molybdenum (space group #225)
functional: DFT (PBEsol)
cell volume V: 62.23 Å³
number of atoms in the cell: 4

Ag2CdGeTe2Se2 (space group #5)
functional: r2SCAN meta-GGA
volume of the conventional unit cell: 469.3 Å³
number of atoms in the cell: 16

Ge2Te5 (space group #166)
functional: r²SCAN+rVV10
unit cell volume (hexagonal axes): 593.9 Å³
number of atoms in the cell: 21

germanium disulphide (space group #137)
functional: rev-vdW-DF2
unit cell volume (6 atoms): 133.2 Å³